Simulation summary

| Compound | Space group | Theory | ħω at interband Im ε = 1 (best-conducting or mean polarization) [eV] | Energy of the first plasmon for the polarisation of highest conductivity or averaged over polarisations [eV] |
|---|---|---|---|---|
| K5Ba2Te3 | R3m | r2SCAN+rVV10, for the best-conducting or the mean polarisation | 2.77 | 1.40 |